Calculated properties

A randomly substituted solid solution of La0.125Y0.875VO4 [I41/amd] was studied in r2SCAN meta-GGA, where its average first-neighbour La–O interatomic distance equals 2.47 Å and its average first-neighbour Y–O interatomic distance equals 2.38 Å. C10H4Cl2N4S4 [P21/c] was studied in r2SCAN+rVV10, where its ΔE(VB1–VB2) equals 0.00 eV. TaNbGaC [P-6m2] was studied in r2SCAN meta-GGA, where its average partial charge on tantalum by Bader partitioning equals 1.36 e, its average partial charge on niobium by Bader partitioning equals 1.26 e, its average partial charge on gallium by Bader partitioning equals -0.68 e and its average partial charge on carbon by Bader partitioning equals -1.94 e. Within r2SCAN meta-GGA, PbTiO3 [Pcca] is found to have a ρ of 6.49 g/cm^3, an energy relative to competing phases of 67 meV/atom and a cohesive energy of 5.68 eV/atom. In experiments on PbTiO3 (tetragonal perovskite, P4mm), the density is 7.97 g/cm³. Within r2SCAN with spin–orbit coupling, holes in Ag2Ga2GeO6 [C2/m] is found to have a highest power factor normalised by the relaxation time at room temperature of 12 ×10¹⁰ W/(m K² s), a highest power factor normalised by the relaxation time at 600 K of 23 ×10¹⁰ W/(m K² s) and a highest power factor normalised by the relaxation time at 900 K of 33 ×10¹⁰ W/(m K² s). Within r2SCAN+U, Ga2TiF8 [C2/m] is found to have a V/N of 13 Å3/atom. Within r2SCAN+rVV10, hexagonal lanthanum(III) bromide (temperature: 300 K) is found to have a κ-weighted median phonon group velocity for transport along the least conductive direction of 1.3 km/s and a median τph (heat carriers, lowest-κ direction) of 7.1 ps. Within r2SCAN+U, NaLaFeWO6 [P21] is found to have a maximum spin moment within an atomic sphere of 3.42 Bohr magnetons and an altermagnetic stabilisation energy, min E_other − min EAM of -2.6 meV per magnetic atom. Within r2SCAN meta-GGA, Sc14HfIn [P4/mmm] is found to have a ⟨V_Bader⟩(Sc) of 21.1 Å^3, a ⟨V_Bader⟩(Hf) of 48.2 Å^3 and a ⟨V_Bader⟩(In) of 41.7 Å^3. Within r2SCAN+U, CaMnFeF6 [P42nm] is found to have a V/N of 14 Å3/atom. Within r2SCAN+rVV10, PdTe2O5 [C2/c] is found to have a ΔE(VB1–VB2) of 0.19 eV. Na5WO4N [Cmc21] was studied in r2SCAN meta-GGA, where its spontaneous electric polarisation (Ps) equals 9.7 μC cm⁻², its barrier height for polarisation switching, upper bound equals 3.7 meV/atom, its upper bound on the polar well depth equals 3.7 meV/atom, its upper bound on the ideal switching field equals 7.0 MV/cm and its energy of the nonpolar reference structure relative to the polar phase equals 3.7 meV/atom. bixbyite indium sesquioxide was studied in HSE06 hybrid DFT, where its calculated smallest direct gap equals 2.60 eV and its calculated SOC-corrected band gap equals 2.59 eV. Experiment gives it a band gap of 2.6 eV and a band gap of 2.8 eV (cubic, direct). Within r2SCAN meta-GGA, ScTi2N3 [Immm] is found to have a wavelength of the dip in reflectivity of 500 nm and a reflectivity at the dip wavelength of 10 %. Within r2SCAN meta-GGA, YbAlB4 [Pbam] is found to have a free-carrier plasma frequency of 3.01 eV, a Fermi velocity vF (rms) of 3.37 ×10⁵ m/s, an interconnect figure of merit ρλ of 21.1 ×10⁻¹⁶ Ω m², a minimum unscreened plasma frequency of 2.13 eV, a highest plasma frequency ωp in any direction of 4.25 eV and a ρλ along the most favorable axis of 11.5 ×10⁻¹⁶ Ω m². C15 LaPt2 [Fd-3m] was studied in rVV10, where its heat of formation equals -1.1 eV/atom. Within r2SCAN+rVV10, glassy 46Ta2O5·31Al2O3·23ZrO2 (remark: a learned potential made the glass) is found to have a mass density of 6.221 g/cm^3, a modulus of elasticity of 103.018 GPa, a mean number of nearest neighbours around a cation of 5.311, a mean bond length of 1.936 Å and a ΔE_form of -3.145 eV/atom. ordered K0.8Na0.2I [R-3m] was studied in r2SCAN shifted to the HSE06 gap with spin–orbit coupling, where its static refractive index n(0) equals 1.75, its high-frequency dielectric constant ε∞ equals 3.06, its RI at 589 nm equals 1.79, its long-wavelength birefringence equals 0.002, its optical anisotropy Δn (589 nm) equals 0.002 and its Vd equals 26. Within r2SCAN meta-GGA, Sr3Ca4Sn3N2 [Cmmm] (remark: metallic, and in good metals electrons carry most of the heat) is found to have a B/G ratio of 1.27, a longitudinal sound velocity of 4.74 km/s, a shear sound velocity of 2.94 km/s, a mean sound velocity vm of 3.24 km/s, a Debye temperature of 325 K and a minimum phonon thermal conductivity of 0.67 W/mK. BeAl2SiN4 [I-42m] was studied in LMBJ, where its calculated min. direct gap equals 4.979 eV. Within r2SCAN+U, SrTi2Nb2O6 [P4/mmm] is found to have a hyperbolic bandwidth of 0.33 eV and a ⟨ε2^inter⟩ (800–2500 nm) of 9.7. P-6m2 MoP(0001) on P2/c GdTaO4(001) was studied in r2SCAN+rVV10 (remark: this method failed a lab check: work of separation), where its work of interfacial separation equals 2.08 J m⁻². Within HSE06 hybrid DFT, a silver vacancy in AgAlTeSe [I212121] is found to have an acceptor ionization energy (0/-) of 0.10 eV and an acceptor level (0/-) below Ec of 1.97 eV. Within r2SCAN+rVV10, SnGe2Br6 [P-3m1] is found to have an in-plane electron effective mass m*ab of 0.32 m0 and an effective electron mass in the c direction of 9.6 m0. Within r2SCAN meta-GGA, GaMoO2 [P2/c] is found to have a maximum local moment m_max of 0.43 Bohr magnetons, a μ0M of 0.00 T and a magnitude of the spin polarization at the Fermi level of 0.00 %. Within r2SCAN meta-GGA, Rb2NaNpF6 [P-1] is found to have a modulus of rigidity (G) of 9.6 GPa, a modulus of elasticity of 26.4 GPa, a Poisson's ratio (μ) of 0.38, a ρ of 4.90 g/cm^3, a hydrostatic bulk modulus of 35.4 GPa and a universal anisotropy index (5G_V/GR + KV/KR − 6) of 2.4. Within PBEsol+DMFT, V5Cu [Cmmm] is found to have a largest lasting magnetic moment of any d shell in the paramagnetic regime of 0.317 Bohr magnetons, an instantaneous d-shell moment (maximum over sites) of 1.945 Bohr magnetons and a m*/m_band of 1.338. the (0001) CaY3Ir8 surface [R3m] was studied in r2SCAN meta-GGA (remark: on the Ca side of (0001), next to Ca and Ir), where its ΔE‡_diss(N2*, r²SCAN) equals 1.01 eV, its r²SCAN barrier height Eb for dissociative chemisorption of gaseous N2 equals 0.58 eV, its final-state energy for N2 dissociation onto adjacent sites (r2SCAN) equals 0.52 eV and its transition-state (TS) energy for N2 splitting at the r2SCAN level equals 0.583 eV. GeSiSe3 [C2/m] (temperature: 300 K) was studied in r2SCAN+rVV10, where its κ-weighted median phonon group velocity for transport along the least conductive direction equals 1.1 km/s and its median τph (heat carriers, lowest-κ direction) equals 29 ps. manganese disulfide [Fmm2] was studied in DFT-LDA (remark: doubtful: it includes the strain energy of another functional's geometry), where its heat of formation equals -0.5 eV/atom. In the lab, MnS2 (Pa-3) shows a formation enthalpy of -53.5 kcal/mol (298 K). K2Pb2S3 [C2/m] was studied in PET-OMAD-S (machine-learned potential) (remark: without LO-TO splitting), where its top zone-centre optical mode equals 249 cm^-1. Within rev-vdW-DF2, the (0001) Mg3Ni2In2 surface [R-3m] (13.9 Å thick film) is found to have an electronic density of states near the Fermi level (within about 0.2 eV) of 0.412 states/eV per atom.